Ni₁₁Mn₂O₁₃ (space group P-1, No. 2) by r²SCAN+U → total magnetic moment 0.00 μB per formula unit
La₁₂Co₆Cu (space group Im-3, No. 204) by DFT (r2SCAN) → total magnetic moment 0.8 μB per formula unit
V₃Fe₂SiN (space group Fd-3m, No. 227) by DFT (r2SCAN) → total magnetic moment 0.00 μB per formula unit
WMo₂Co₂ (space group I4mm, No. 107) by AM05 (remark: another spin order may be lower) → total magnetic moment 1.75 μB per formula unit